Calculated properties

Crystal, Symmetry, Method, Result
Cd(SH)I, Pmn21, r2SCAN+rVV10 shifted to the HSE06 gap, theoretical excess of the optical onset over the energy gap 0.34 eV; energy at which direct absorption first reaches 10 per micrometre 3.61 eV; direct-transition absorption coefficient α(589 nm) 0.00 per μm; ideal solar cell efficiency for a 0.5 μm thick absorber with direct absorption only 8.5 %
BaCoS2, P21/m, r2SCAN shifted to the HSE06 gap, theoretical excess of the optical onset over the energy gap 0.10 eV; energy at which direct absorption first reaches 10 per micrometre 2.28 eV; direct-transition absorption coefficient α(589 nm) 0.00 per μm; ideal solar cell efficiency for a 0.5 μm thick absorber with direct absorption only 16.8 %
SrLaAgTeSe2, Cmcm, r2SCAN+rVV10 shifted to the HSE06 gap, theoretical excess of the optical onset over the energy gap 0.62 eV; energy at which direct absorption first reaches 10 per micrometre 3.19 eV; direct-transition absorption coefficient α(589 nm) 0.074 per μm; ideal solar cell efficiency for a 0.5 μm thick absorber with direct absorption only 10.9 %
CaYCuS3, P21/m, r2SCAN shifted to the HSE06 gap, theoretical excess of the optical onset over the energy gap 0.85 eV; energy at which direct absorption first reaches 10 per micrometre 3.52 eV; direct-transition absorption coefficient α(589 nm) 0.33 per μm; ideal solar cell efficiency for a 0.5 μm thick absorber with direct absorption only 10.1 %
TlMnPuSe3, Cmcm, r2SCAN+rVV10 shifted to the HSE06 gap, theoretical excess of the optical onset over the energy gap 0.15 eV; energy at which direct absorption first reaches 10 per micrometre 3.49 eV; direct-transition absorption coefficient α(589 nm) 0.00 per μm; ideal solar cell efficiency for a 0.5 μm thick absorber with direct absorption only 9.9 %
Ag2BeSiO4, Pca21, r2SCAN shifted to the HSE06 gap, theoretical excess of the optical onset over the energy gap 0.83 eV; energy at which direct absorption first reaches 10 per micrometre 4.82 eV; direct-transition absorption coefficient α(589 nm) 0.00 per μm; ideal solar cell efficiency for a 0.5 μm thick absorber with direct absorption only 3.3 %
anti-K2NiF4-type Sr4P2O, -, r2SCAN+rVV10 shifted to the HSE06 gap, theoretical excess of the optical onset over the energy gap 0.07 eV; energy at which direct absorption first reaches 10 per micrometre 2.88 eV; direct-transition absorption coefficient α(589 nm) 3.0 per μm; ideal solar cell efficiency for a 0.5 μm thick absorber with direct absorption only 21.6 %
Ag2HgSCl2, Cmc21, r2SCAN+rVV10 shifted to the HSE06 gap, theoretical excess of the optical onset over the energy gap 0.52 eV; energy at which direct absorption first reaches 10 per micrometre 3.86 eV; direct-transition absorption coefficient α(589 nm) 0.00 per μm; ideal solar cell efficiency for a 0.5 μm thick absorber with direct absorption only 3.5 %
K3Na3ScBr8, R-3m, r2SCAN+rVV10 shifted to the HSE06 gap, theoretical excess of the optical onset over the energy gap 0.10 eV; energy at which direct absorption first reaches 10 per micrometre 6.19 eV; direct-transition absorption coefficient α(589 nm) 0.14 per μm; ideal solar cell efficiency for a 0.5 μm thick absorber with direct absorption only 7.1 %
LaTeBr, Pnma, r2SCAN+rVV10 shifted to the HSE06 gap, theoretical excess of the optical onset over the energy gap 0.90 eV; energy at which direct absorption first reaches 10 per micrometre 2.68 eV; direct-transition absorption coefficient α(589 nm) 0.60 per μm; ideal solar cell efficiency for a 0.5 μm thick absorber with direct absorption only 12.6 %
CrSAt, Pmmn, r2SCAN+rVV10 shifted to the HSE06 gap, theoretical excess of the optical onset over the energy gap 0.20 eV; direct-transition absorption coefficient α(589 nm) 14 per μm; ideal solar cell efficiency for a 0.5 μm thick absorber with direct absorption only 25.8 %
AgCuNiF6, P-31c, r2SCAN+U shifted to the HSE06 gap, theoretical excess of the optical onset over the energy gap 0.00 eV; energy at which direct absorption first reaches 10 per micrometre 1.26 eV
LaY3Se6, P21/m, r2SCAN+rVV10 shifted to the HSE06 gap, theoretical excess of the optical onset over the energy gap 0.69 eV; energy at which direct absorption first reaches 10 per micrometre 3.20 eV; direct-transition absorption coefficient α(589 nm) 0.96 per μm; ideal solar cell efficiency for a 0.5 μm thick absorber with direct absorption only 13.2 %
Li3Mn3CrO8, C2/m, r2SCAN+U shifted to the HSE06 gap, theoretical excess of the optical onset over the energy gap 0.47 eV; energy at which direct absorption first reaches 10 per micrometre 2.63 eV; direct-transition absorption coefficient α(589 nm) 0.30 per μm; ideal solar cell efficiency for a 0.5 μm thick absorber with direct absorption only 13.9 %
KTl2PaS4, P2/m, r2SCAN+rVV10 shifted to the HSE06 gap, theoretical excess of the optical onset over the energy gap 0.83 eV; energy at which direct absorption first reaches 10 per micrometre 3.12 eV; direct-transition absorption coefficient α(589 nm) 0.043 per μm; ideal solar cell efficiency for a 0.5 μm thick absorber with direct absorption only 9.5 %
Bi3SbSe6, P21/m, r2SCAN+rVV10 shifted to the HSE06 gap, theoretical excess of the optical onset over the energy gap 0.15 eV; energy at which direct absorption first reaches 10 per micrometre 1.82 eV; direct-transition absorption coefficient α(589 nm) 22 per μm; ideal solar cell efficiency for a 0.5 μm thick absorber with direct absorption only 28.6 %
Tl2FePu3O12, C2/m, r2SCAN shifted to the HSE06 gap, theoretical excess of the optical onset over the energy gap 0.00 eV; energy at which direct absorption first reaches 10 per micrometre 2.30 eV; direct-transition absorption coefficient α(589 nm) 0.00 per μm; ideal solar cell efficiency for a 0.5 μm thick absorber with direct absorption only 20.2 %
Rb2Y2PaSe6, C2/m, r2SCAN+rVV10 shifted to the HSE06 gap, theoretical excess of the optical onset over the energy gap 0.03 eV; energy at which direct absorption first reaches 10 per micrometre 4.37 eV; direct-transition absorption coefficient α(589 nm) 0.00 per μm; ideal solar cell efficiency for a 0.5 μm thick absorber with direct absorption only 13.8 %
BaCrV2O8, P-3m1, r2SCAN+U shifted to the HSE06 gap, theoretical excess of the optical onset over the energy gap 0.61 eV; energy at which direct absorption first reaches 10 per micrometre 3.01 eV; direct-transition absorption coefficient α(589 nm) 0.00 per μm; ideal solar cell efficiency for a 0.5 μm thick absorber with direct absorption only 9.2 %
BiPdSbO6, P312, r2SCAN shifted to the HSE06 gap, theoretical excess of the optical onset over the energy gap 0.68 eV; energy at which direct absorption first reaches 10 per micrometre 2.72 eV; direct-transition absorption coefficient α(589 nm) 0.00 per μm; ideal solar cell efficiency for a 0.5 μm thick absorber with direct absorption only 7.5 %
CsRbZnSn, P21/m, r2SCAN shifted to the HSE06 gap, theoretical excess of the optical onset over the energy gap 0.07 eV; energy at which direct absorption first reaches 10 per micrometre 1.67 eV; direct-transition absorption coefficient α(589 nm) 36 per μm; ideal solar cell efficiency for a 0.5 μm thick absorber with direct absorption only 24.3 %
Tl2MnAuBr6, P1, r2SCAN+U+rVV10 shifted to the HSE06 gap, theoretical excess of the optical onset over the energy gap 0.19 eV; energy at which direct absorption first reaches 10 per micrometre 0.96 eV; direct-transition absorption coefficient α(589 nm) 7.1 per μm; ideal solar cell efficiency for a 0.5 μm thick absorber with direct absorption only 16.1 %
AgInGeS4, I-4, r2SCAN shifted to the HSE06 gap, theoretical excess of the optical onset over the energy gap 0.13 eV; energy at which direct absorption first reaches 10 per micrometre 3.45 eV; direct-transition absorption coefficient α(589 nm) 0.00 per μm; ideal solar cell efficiency for a 0.5 μm thick absorber with direct absorption only 8.4 %
TlAgScBr6, C2, r2SCAN+rVV10 shifted to the HSE06 gap, theoretical excess of the optical onset over the energy gap 0.08 eV; energy at which direct absorption first reaches 10 per micrometre 0.79 eV; direct-transition absorption coefficient α(589 nm) 13 per μm; ideal solar cell efficiency for a 0.5 μm thick absorber with direct absorption only 21.8 %